Simulation summary

Formula; Space group; System; Functional; E_f of a 5 nm particle (ML-relaxed slabs, no DFT relaxation) [eV per atom]
tetragonal LaVO4; I41/amd; -; r2SCAN, with faces that PET-OMat relaxed and DFT didn't; -3.215
CsCl-type IrGa; Pm-3m; face: (1 0 0); r2SCAN, with faces that PET-OMat relaxed and DFT didn't; -0.312